Computed values

When H1 La1 Mg1 Sn1 (P-6m2, #187) is calculated with r2SCAN, the conventional cell volume (4 atoms) is 85.24 Å³. When Al1 B3 Fe3 Ga1 (Cmcm, #63) is calculated with r2SCAN, the unit cell volume is 313.3 Å³ and the number of formula units Z is 4. We ran HSE06 on YNbO4 (I41/amd) and found that its unit cell volume is 348.5 Å³, its number of atoms in the cell is 24 and its volume per atom is 14.52 Å³. We ran AM05 on MgHg3SeTe3 (Amm2) and found that its conventional cell volume is 535.9 Å³ and its number of formula units Z is 2. We ran PBEsol on Cu2Sb-type MnAlGe (P4/nmm) and found that its unit cell volume (Z = 2) is 86.34 Å³. When Cs4 Hf1 Te4 (I-42m, #121) is calculated with r2SCAN+rVV10, the unit cell volume (Z = 2) is 897.3 Å³. When wurtz-stannite Li2CdGeO4 is calculated with r2SCAN+rVV10, the unit cell volume (Z = 2) is 183.8 Å³. We ran r2SCAN+rVV10 on As1 La1 Mg2 S5 (P63/mmc, #194) and found that its unit-cell volume (Z = 2) is 439.2 Å³. We ran rev-vdW-DF2 on 2H-PbI2 (P-3m1) and found that its unit cell volume (Z = 1) is 127.3 Å³. When Mg4 P1 S4 Sc1 (P42/m, #84) is calculated with HSE06, the cell volume is 716.0 Å³ and the number of formula units Z is 4. We ran PBEsol on Cl6 Pb1 Rh1 (R-3m, #166) (remark: doubtful) and found that its unit cell volume (hexagonal axes) is 764.2 Å³ and its number of atoms in the cell is 24. We ran r2SCAN on Cu5Au2Si (I4/mmm) and found that its unit-cell volume is 209.8 Å³, its number of formula units Z is 2 and its volume per atom is 13.11 Å³.